Calculated properties

At the r2SCAN+rVV10 level, HfTe3 in Cmcm shows a wavelength of the dip in R(λ) of 450 nm and a reflectivity at the bottom of the spectral dip of 30 %.

According to HSE, C₃H₁₄F₅N in P1̄, No. 2 has a computed min. direct gap of 9.76 eV and a computed Eg (with SOC) of 9.76 eV.

At the HSE level, ScInSb₂S₆ in R3m, No. 160 ((0001) plane strained biaxially by +3%) shows a computed Eg (direct) of 1.133 eV.

At the r²SCAN level, the Zr-Ti-Co compound ZrTi₂Co₉ in R3̄m, No. 166 shows a product of resistivity and electron mean free path along the least favourable axis of 15.1 ×10⁻¹⁶ Ω m² and a spin polarization of the current of 41 %.

According to r²SCAN, Cs₃CmSb₂O₆ in P3̄m1, No. 164 has a separation of the two highest valence bands in the VBM spin channel of 0.30 eV.

At the r2SCAN+rVV10 level, CsPuVSe₄ (cesium plutonium vanadium selenide) in P2₁/m, No. 11 shows an abs(CQ) for V of 6.53 MHz and a maximum vanadium nuclear quadrupole resonance (NQR) frequency of 1.39 MHz.

According to a dielectric-dependent hybrid + SOC, Sr₀.₅Pb₀.₅Zr₀.₇₅Sn₀.₂₅O₃/KNbO₃ grown on KNbO₃(001) has a band offset VBM(Sr₀.₅Pb₀.₅Zr₀.₇₅Sn₀.₂₅O₃) − VBM(KNbO₃) of 0.744 eV, a computed bandgap of Sr₀.₅Pb₀.₅Zr₀.₇₅Sn₀.₂₅O₃ of 4.035 eV and a computed bandgap of KNbO₃ of 2.889 eV.

At the r2SCAN+rVV10 level, RbK(OH)Br in P2₁/m, No. 11 shows a zz component of the Rb electric-field-gradient tensor in its principal axis system of 4.92 ×10²¹ V/m², an asymmetry parameter of the electric field gradient at Rb of 0.23, an abs(CQ) for Rb of 15.9 MHz, a maximum rubidium nuclear quadrupole resonance (NQR) frequency of 8.01 MHz, a zz component of the K electric-field-gradient tensor in its principal axis system of 0.71 ×10²¹ V/m² and an asymmetry parameter of the electric field gradient at K of 0.94.

At the r²SCAN level, orthorhombic Eu₂SiO₄ shows a saturation magnetisation μ_0M_s of 1.70 T. Experiment gives it a saturation moment per atom of 1.86 μB (orthorhombic, single crystal, 0 K).

At the r2SCAN+rVV10 with HSE06 band edges level, the F_Se defect in Ge₂SeS in Pmc2₁, No. 26 (in the growth limit that most favours this defect) shows a formation energy (charge +1, Fermi level at VBM) of 0.43 eV, a formation energy (charge 0, Fermi level at VBM) of 1.52 eV and a formation energy (charge -1, Fermi level at VBM) of 2.40 eV.

According to r²SCAN, the (010) surface of Ca-Y-Ga compound Ca₂YGa₈ in Immm, No. 71 (Ca₂YGa₈ termination above Ca₂YGa₈) has a surface energy per unit area of 1.04 J/m².

At the GGA-PBEsol level, a thin film exposing the (110) face of Ru-Ir-Ni-Al compound Ru₃Ir₂NiAl₂ (~8 Å thick, indexed on the ordered crystal's axes, outermost Al replaced by Ti) shows a computed band gap Eg of 0.00 eV.

According to SevenNet-0 (machine-learned potential), the Ti-Mo-Fe compound TiMoFe in Imma, No. 74 has a lowest Γ-point phonon frequency excluding acoustic modes (imaginary reported as negative) of -38.87 cm⁻¹.

According to GGA-PBEsol, NaErPoTe in R3̄m, No. 166 (remark: not the ground state) has a ΔEf of -1.10 eV per atom.

According to PET-MAD-S 1.6 (machine-learned potential), the Ti_Hf defect in Hf-Rh-Cu-Zn compound HfRhCuZn in F4̄3m, No. 216 (site fraction 1/8) has a substitution energy of 0.05 eV.

At the r2SCAN+U+rVV10 shifted to the HSE06 gap level, MnO₂ (manganese oxide) in R3̄m, No. 166 shows a n⊥c (λ = 589 nm) of 2.81 and an index of refraction for c-polarized light (589 nm) of 2.23. Experiment gives MnO2 (phase not stated) a refractive index of 2.4 and a refractive index of 2.25 (at 589 nm).